{"formula": "tetragonal CdSiN2", "sg": "I-42d", "xc": "DFT-r2SCAN", "mass-specific isochoric heat capacity at 298 K [J/(g K)]": 0.390}
{"formula": "monoclinic Th(AsO4)F", "sg": "C2/m", "case": "at 300 K", "xc": "DFT-r2SCAN", "phonon frequency at which cumulative κ_lat reaches 50% of the total [cm^-1]": 45}
{"formula": "Pb0.867Hg0.133Te", "sg": "Fm-3m", "case": "randomly mixed alloy", "xc": "r2SCAN+rVV10", "atomic volume [Å3/atom]": 34}
{"formula": "C22H32N2O5", "sg": "P1", "xc": "DFT-HSE06", "theoretical energy gap [eV]": 5.3}
{"formula": "orthorhombic Ba3Sn2Ge2", "sg": "Immm", "case": "on the lattice of Ba3Ga2Ge2", "xc": "DFT-r2SCAN", "theoretical energy gap [eV]": 0.0}
{"formula": "KCuPaSe3", "sg": "Cmcm", "xc": "r2SCAN+rVV10", "atomic volume [Å3/atom]": 26}
{"formula": "tetragonal Nb4GeB", "sg": "P4/mcc", "xc": "DFT-r2SCAN", "ε′(633 nm)": 2.9, "ε″(633 nm)": 30}
{"formula": "tetragonal Cs2PbBr2Cl4", "sg": "I4/mmm", "xc": "r2SCAN+rVV10 shifted to the HSE06 gap", "n⊥c (λ = 589 nm)": 2.11, "refractive index nc at 589 nm": 2.22}
{"formula": "B-type Dy2O3", "case": "N on the O site, site 2a at 0 0 0, in the growth that favours it most", "xc": "r2SCAN with HSE06 band edges", "remark": "further charges may be stable", "defect formation energy at the valence band maximum (q = +3) [eV]": -2.09, "defect formation energy at the valence band maximum (q = 0) [eV]": 1.81, "defect formation energy at the valence band maximum (q = -1) [eV]": 3.85}
{"formula": "orthorhombic V5Al", "sg": "Cmmm", "xc": "DFT-r2SCAN", "maximum spin moment within an atomic sphere [μ_B]": 1.54}
{"formula": "tetragonal Li2O(110)", "sg": "P4_2/mnm", "case": "9.1 Å film", "xc": "DFT-r2SCAN", "theoretical Eg^dir [eV]": 2.486}
{"formula": "HgSbP", "sg": "R3m", "xc": "SevenNet-0 (machine-learned potential)", "remark": "doubtful: it relaxed to a cell whose proportions differ from the given one's by over 8%", "ΔHf [eV atom⁻¹]": 0.1}
{"formula": "Mg4Pd5Al", "sg": "P4/mmm", "xc": "DFT-r2SCAN", "unscreened Drude plasma energy [eV]": 6.35, "smallest principal Drude plasma energy ħω_p [eV]": 6.18, "energy of the lowest plasmon mode [eV]": 14.81, "localised surface plasmon Q factor (−ε1/ε2) for 633 nm light": 1.3, "solar-weighted absorptance of an optically thick sample [%]": 26, "T_lum (film thickness 10 nm) [%]": 45}
{"formula": "orthorhombic CrPSiO", "sg": "Pmc2_1", "case": "spins up-down-up-down", "xc": "optPBE-vdW", "highest spin magnetic moment among all atomic sites [μ_B]": 3.736, "ΔE relative to the FM-initialised state [meV per Cr atom]": -265.9}
{"formula": "fergusonite LaNbO4", "case": "Sr on the La site, 1 in 4", "xc": "PET-OMat-S+D3(BJ) (machine-learned potential)", "ΔE_sub [eV]": 3.7}
{"formula": "trigonal KCaBiI6(11-20)", "sg": "P312", "case": "11.8 Å film", "xc": "PET-OMAD-S (machine-learned potential)", "γ_surf [J m-2]": 0.2}
{"formula": "trigonal Ga4NPAs2", "sg": "P3m1", "xc": "GFN1-xTB (tight binding)", "atomic volume [Å3/atom]": 21}
{"formula": "CdSnSbAs", "sg": "I212121", "case": "electrons", "xc": "r2SCAN + SOC", "remark": "The undoped crystal's own electrons and holes change the coefficient by 10 μV/K or more up to 10¹⁸ per cm³ at 300 K, up to 10¹⁹ at 600 K and up to 10¹⁹ at 900 K, and the second set's often at heavier doping and lower temperature too. Those values hang on the gap, and on giving electrons and holes the same relaxation time. r2SCAN usually makes a gap too narrow. HSE06 gives these bands a gap of 0.01 eV", "highest power factor normalised by the relaxation time at room temperature [×10¹⁰ W/(m K² s)]": 3.7, "highest power factor normalised by the relaxation time at 600 K [×10¹⁰ W/(m K² s)]": 15, "highest power factor normalised by the relaxation time at 900 K [×10¹⁰ W/(m K² s)]": 34}
{"formula": "orthorhombic FeRu3", "sg": "Pmm2", "xc": "r2SCAN + SOC", "Fe orbital moment for magnetization along the c axis [μ_B]": 0.055}
{"formula": "hexagonal Li2IrSi3(10-10)", "sg": "P6_3/mmc", "case": "Li2Si-terminated, with 2 Si beneath", "xc": "DFT-r2SCAN", "γ_surf [J m-2]": 1.0}
{"formula": "monoclinic SrBeNpN3", "sg": "P2_1/m", "xc": "r2SCAN shifted to the HSE06 gap", "n(589 nm) at 32° from c": 2.26, "n(589 nm) at 47° from the a axis": 2.73, "index of refraction for b-polarized light (589 nm)": 2.85}
{"formula": "tetragonal SrMgCuSi2", "sg": "I-4m2", "xc": "DFT-r2SCAN", "atomic volume [Å3/atom]": 20}
{"formula": "hexagonal CuAlO2 (10-10) covered by monoclinic Ba2ZnO3 (001)", "xc": "r2SCAN+rVV10", "W_sep [J m-2]": 1.01, "shortest nearest-neighbour distance across the interface [Å]": 1.82, "interface dipole potential [eV]": -1.68}
{"formula": "tetragonal Fe8Co(332)", "sg": "I4/mmm", "xc": "DFT-r2SCAN", "work function Φ [eV]": 4.1}
{"formula": "orthorhombic Lu3GaO6", "sg": "Cmc2_1", "case": "at 12 GPa", "xc": "DFT-r2SCAN", "atomic volume [Å3/atom]": 12}
{"formula": "rhombohedral Th2C(10-14)", "sg": "R-3m", "xc": "r2SCAN+rVV10", "work function Φ [eV]": 3.1}
{"formula": "orthorhombic K2O2", "sg": "Cmce", "case": "n-type conduction", "xc": "HSE06 + SOC", "highest power factor normalised by the relaxation time at room temperature [×10¹⁰ W/(m K² s)]": 9.1, "highest power factor normalised by the relaxation time at 600 K [×10¹⁰ W/(m K² s)]": 22, "highest power factor normalised by the relaxation time at 900 K [×10¹⁰ W/(m K² s)]": 36}
{"formula": "tetragonal CdSnAs2 (100) covered by tetragonal CdSnP2 (100), coincidence cell 2", "xc": "r2SCAN+rVV10", "W_sep [J m-2]": 1.61, "smallest atom-to-atom distance between the two slabs [Å]": 2.54, "interface dipole energy [eV]": 0.08}
{"formula": "trigonal AgMgGaF6", "sg": "P-31c", "xc": "r2SCAN shifted to the HSE06 gap", "n⊥c (λ = 589 nm)": 1.47, "refractive index nc at 589 nm": 1.46}
{"formula": "orthorhombic InTa2Te4", "sg": "Imm2", "xc": "r2SCAN+rVV10", "C_abs/V of a small sphere in water (400–700 nm) [μm²/μm³]": 8.9, "C_abs/V of a small sphere in water (700–1350 nm) [μm²/μm³]": 2.5}
{"formula": "orthorhombic HfTi2SiO8", "sg": "Imm2", "xc": "DFT-HSE06", "theoretical energy gap [eV]": 3.4}
{"formula": "KAl2Br8", "sg": "P-1", "xc": "DFT-HSE06", "max. abs. magnetic moment per Br atom (within atomic spheres) [μ_B]": 0.32}